First-principles data

rhombohedral germanium monoselenide / PBEsol (remark: doubtful: the gap is so narrow that the bands may be inverted) / electron band mass 0.11 m0